How well do first-principles methods describe galena (PbS) (Fm-3m)?

### Density
| source | value | notes |
|---|---|---|
| HSEsol | 7.76 g/cm³ | calculated |
| GGA-PBEsol | 7.731 g/cm³ | calculated |
| r2SCAN+rVV10 | 7.58 g/cm³ | calculated |
| GGA-PBE | 7.33 g/cm³ | calculated |
| vdW-DF3-opt2 | 7.53 g/cm³ | calculated |
| r2SCANh | 7.47 g/cm³ | calculated |
| HSE06+D3 | 7.86 g/cm³ | calculated |
| rev-vdW-DF2 | 7.492 g/cm³ | calculated |
| r²SCAN | 7.45 g/cm³ | calculated |
| rVV10 | 7.248 g/cm³ | calculated |
| optB86b-vdW | 7.52 g/cm³ | calculated |
| HSE | 7.475 g/cm³ | calculated |
| experiment | 7.5 g/cm³ | cubic |
| experiment | 7.57 g/cm³ | galena, 295.55 K, natural galena |
| experiment | 7.5973 g/cm³ | cubic |
| experiment | 7.61 g/cm³ | cubic |

### LO phonon
| source | value | notes |
|---|---|---|
| HSE | 227 cm⁻¹ | calculated |
| BLYP | 201 cm⁻¹ | calculated |
| B3LYP | 223 cm⁻¹ | calculated |
| r2SCAN+rVV10 | 225 cm⁻¹ | calculated |
| HSEsol | 227 cm⁻¹ | calculated |
| GGA-PBE | 204 cm⁻¹ | calculated |
| PBE0 | 232 cm⁻¹ | calculated |
| r2SCAN+D3 | 224 cm⁻¹ | calculated |
| PBE+D3 | 210 cm⁻¹ | calculated |
| RPBE | 205 cm⁻¹ | calculated |
| r2SCAN+D4 | 223 cm⁻¹ | calculated |
| revPBE+D3 | 217 cm⁻¹ | calculated |
| r²SCAN | 221 cm⁻¹ | calculated |
| revPBE | 205 cm⁻¹ | calculated |
| experiment | 223 cm⁻¹ | cubic |
| experiment | 25.4 meV, or 205 cm⁻¹ | rock salt, 4 K |
| experiment | 212 cm⁻¹ | NaCl type, 300 K |

### Poisson's ratio
| source | value | notes |
|---|---|---|
| rev-vdW-DF2 | 0.265 | calculated |
| revTPSS | 0.276 | calculated |
| r2SCAN+D3 | 0.267 | calculated |
| r2SCAN+D4 | 0.264 | calculated |
| PBE0 | 0.262 | calculated |
| LDA | 0.273 | calculated |
| revPBE | 0.254 | calculated |
| SCAN | 0.251 | calculated |
| GGA-PBEsol | 0.268 | calculated |
| HSE | 0.259 | calculated |
| r²SCAN | 0.266 | calculated |
| PBE+D3 | 0.264 | calculated |
| vdW-DF-cx | 0.267 | calculated |
| GGA-PBE | 0.26 | calculated |
| experiment | 0.27 | polycrystal |

### Heat capacity at 300 K
| source | value | notes |
|---|---|---|
| LDA | 49.88 J/(K mol PbS) | calculated |
| r2SCAN+rVV10 | 50.8 J/(K mol PbS) | calculated |
| GGA-PBEsol | 50.32 J/(K mol PbS) | calculated |
| PET-OMAD-S (machine-learned potential) | 50.7 J/(K mol PbS) | calculated |
| experiment | 50.2 J/(mol K) | heat capacity, galena, 282 K |

### Debye temperature
| source | value | notes |
|---|---|---|
| revTPSS | 213 K | calculated |
| HSE | 232.5 K | calculated |
| GGA-PBEsol | 232.3 K | calculated |
| r²SCAN | 230.8 K | calculated |
| revPBE | 215 K | calculated |
| LDA | 237.4 K | calculated |
| SevenNet-0 (machine-learned potential) | 195.2 K | calculated |
| rSCAN | 233.2 K | calculated |
| vdW-DF3-opt2 | 220 K | calculated |
| WC | 229.5 K | calculated |
| PBE0 | 234 K | calculated |
| GGA-PBE | 224.1 K | calculated |
| GAM | 217.1 K | calculated |
| MACE-MPA-0 (machine-learned potential) | 205.2 K | calculated |
| experiment | 225 K | cubic NaCl, calorimetric, three-dimensional Debye fit, 50 K to room temperature |
| experiment | 227 K | cubic, single crystal |
| experiment | 229 K | from elastic constants |

### Entropy at 300 K
| source | value | notes |
|---|---|---|
| LDA | 87.64 J/(K mol PbS) | calculated |
| GGA-PBEsol | 89.58 J/(K mol PbS) | calculated |
| PET-OMAD-S (machine-learned potential) | 92.4 J/(K mol PbS) | calculated |
| experiment | 91.3 J/(mol K) | standard entropy, cubic, 298 K |